## triclinic Li₂(UO₂)₃(P₂O₇)₂ (space group P1̄)
r²SCAN shifted to the HSE06 gap results
long-wavelength refractive index: 1.70
clamped-ion dielectric permittivity ε(∞): 2.88
index of refraction at 589 nm: 1.72
birefringence in the long-wavelength limit: 0.094
birefringence (λ = 589 nm): 0.091
Abbe number V_d: 41